Calculated properties

## Ti5Al (space group Cmmm)
TM results
cell volume (12 atoms): 200.1 Å³

## Li4ZnWO6 (space group C2/m)
HSE06 results
cell volume (Z = 2): 214.1 Å³

## FePt2TaO8 (space group Immm)
r2SCAN+U results
cell volume: 265.2 Å³
number of formula units Z: 2

## Ta2ZnS4 (space group P-3m1)
LDA results
cell volume (7 atoms): 115.2 Å³

## LaYNb2O8 (space group I-4)
SevenNet-0+D3(BJ) (machine-learned potential) results
cell volume (Z = 2): 320.6 Å³
volume per atom: 13.36 Å³

## zinc oxide (ZnO) (space group P42/mnm)
MACE-MPA-0 (machine-learned potential) results
cell volume (Z = 4): 104.3 Å³

## Fr3RhF6 (space group Fm-3m)
r2SCAN results
cell volume (40 atoms): 900.8 Å³
volume per atom: 22.52 Å³

## Zr2CuAuIn2 (space group P-4m2)
MACE-MPA-0 (machine-learned potential) results
cell volume (Z = 1): 131.4 Å³

## Li2TlCl3 (space group Immm)
PET-OMat-S (machine-learned potential) results
cell volume (12 atoms): 277.9 Å³
volume per atom: 23.16 Å³

## InGa3Al2N6 (space group R3)
PBEsol results
cell volume (hexagonal axes, Z = 3): 419.5 Å³

## SiGe2N4 (space group P21/m)
PET-OMAD-S (machine-learned potential) results
cell volume (Z = 2): 164.0 Å³

## Ru4AlGe5 (space group Amm2)
PBEsol results
cell volume (Z = 2): 281.6 Å³

## Hg2ZnSe3 (space group Cc)
HSE06 results
cell volume (24 atoms): 651.6 Å³
volume per atom: 27.15 Å³

## Pb3SnSe4 (space group R-3m)
HISS results
cell volume (hexagonal axes, Z = 3): 686.7 Å³

## Li5MnO4 (space group P-1)
r2SCAN+U results
cell volume: 85.30 Å³
number of atoms in the cell: 10

## Ta2V2CN (space group P3m1)
SOGGA results
cell volume: 71.75 Å³
number of formula units Z: 1